DFT results

Calculations on Sr8Mn2FeN8 [C2/m] with DFT (r2SCAN) yield a spin polarisation at the Fermi level of 100 %.